r²SCAN+rVV10 with HSE06 band edges predicts that the LiH(100)/AlInAs2(112) [zincblende (110)] interface has a VBO (film − the substrate) of -1.91 eV and a CBO (film − the substrate) of 0.659 eV.

r²SCANh predicts that Ge(TeO3)2 (P21/c) has a high-frequency relative permittivity of 3.50, a frequency of the lowest Γ-point optical mode of 64 cm^-1 and a wavenumber of the highest vibrational mode at the Brillouin zone center with TO–LO splitting of 821 cm^-1.